DFT results

Crystal & Symmetry & Functional & Remark & Result \\
\hline
CoNiCu & Imm2, No. 44 & GGA-PBEsol & another spin order may be lower & magnetic moment 2.23 μB per formula unit \\
NaDyPb₂ & Fm3̄m, No. 225 & r²SCAN & 4f moments left out & net moment per formula unit 0.00 μB \\
NiBe9 & R-3m & r²SCAN & - & magnetic moment 0.00 μB/formula unit \\
Sr₅Nb₈O₂₄ & Pm3̄m, No. 221 & r²SCAN & - & total magnetic moment 0.00 μB per formula unit \\
KGdS2 & R-3m & HSE & other calculations of this phase find no net moment & net magnetic moment 7.0 μB per formula unit \\
WRu₂Co & P6̄m2, No. 187 & r²SCAN & another spin order may be lower & total spin moment 2.41 μB/formula unit \\
NaV2O5 & Pmmn & GGA-PBEsol & other calculations of this phase find no net moment & net magnetic moment per f.u. 0.97 μ_B \\
SrCa2Co2O6 & I4/mmm & r²SCAN & - & net moment per formula unit 0.00 μB \\
LiV2OF7 & Imm2 & r2SCAN+U & the magnetic order is undecided & magnetic moment per formula unit 2.00 μB \\
Ru2FePb & Fm-3m & r²SCAN & another spin order may be lower & total spin moment 4.49 μB per formula unit \\
Ti₂Be₂C₃ & P3̄m1, No. 164 & r²SCAN & - & total magnetic moment 0.00 μB per formula unit \\
CrPtAl & P6₃/mmc, No. 194 & r²SCAN & - & total spin moment 0.00 μB/formula unit \\
Mg₄Hf₁₁N₁₆ & I4/mmm, No. 139 & r²SCAN & - & magnetic moment 0.00 μB per formula unit \\
SrCaAg₂Bi₂ & P2₁/m, No. 11 & GGA-PBEsol & - & net moment per formula unit 0.00 μB \\
SrZnO2 & Pnma & HSE & - & net magnetic moment 0.00 μB per formula unit \\
PbRe₂O₈ & P3̄m1, No. 164 & r2SCANh & - & total spin moment 0.00 μB/formula unit \\
NaSr₇Ti₄V₄N₁₆ & Cm, No. 8 & r²SCAN & - & total magnetic moment 0.00 μB/formula unit \\
Bi8Te3 & R-3m & GGA-PBE & - & magnetic moment 0.00 μB/formula unit \\
InAlO3 & R-3 & r²SCAN & - & total spin moment 0.00 μB per formula unit \\
Nb6CoPt & Pm-3 & mTASK & another spin order may be lower & net moment 0.92 μB/formula unit \\
Rb₂Na₂TiO₄ & I4̄2m, No. 121 & r²SCAN & - & net magnetic moment 0.00 μB/formula unit \\
DyMn₂O₆ & P3̄1m, No. 162 & PBEsol+SOC & - & magnetic moment per formula unit 0.08 μB \\
InNpVCl₆ & P3̄1c, No. 163 & r2SCAN+U & - & net moment 0.00 μB/formula unit \\
MgTm & Pm3̄m, No. 221 & LDA & other calculations of this phase find no net moment & total spin moment 1.16 μB per formula unit \\
PdHfF₆ & R3̄, No. 148 & r²SCAN & - & total magnetic moment per formula unit 0.00 μB \\
W₂AlC & P6₃/mmc, No. 194 & r²SCAN & - & total magnetic moment 0.00 μB per formula unit \\
Nb₂CoAl₃ & P4₃32, No. 212 & r²SCAN & - & net magnetic moment 0.00 μB/formula unit \\
CsRbGd₂Se₄ & P2/m, No. 10 & r²SCAN & another spin order may be lower & magnetic moment 14.0 μB per formula unit \\
NaSrSn3GeAs4 & R3m & r2SCAN+rVV10 & - & net moment 0.00 μB/formula unit \\
ScHfN₂ & P3̄m1, No. 164 & r²SCAN & - & net moment per formula unit 0.00 μB \\
ZnSO4 & F-43m & HSE & - & magnetic moment per formula unit 0.00 μB \\
Ca₂CuO₃ & Immm, No. 71 & HSE & - & net magnetic moment 0.00 μB/formula unit \\